Calculated properties

DFT (r2SCAN) gives MnLa2N3 (Immm, orthorhombic) an average on-site force constant of La of 168 N/m, an average on-site force constant of Mn of 206 N/m and an average on-site force constant of N of 134 N/m.
linear response in r2SCAN gives Ru2B (P63/mmc) (spin-orbit: if heavy) an EPC constant λ of 0.22.